Computed values

Q: What does r²SCAN give for Pd5Ag2Au2 (P-1, triclinic)?
A: The shear modulus G is 46.3 GPa, the E is 126 GPa, the Poisson coefficient is 0.37, the density ρ is 13.2 g/cm^3, the bulk modulus under hydrostatic loading is 157 GPa and the elastic anisotropy (universal index) is 1.4.

Q: What does r2SCAN+U give for Sr3Fe2O4Cl2 (I4/mmm, tetragonal) (for T = 600 K)?
A: The lattice thermal conductivity along the a axis is 2.4 W m-1 K-1, the phonon thermal conductivity along b is 2.4 W m-1 K-1 and the κL,c is 0.72 W m-1 K-1.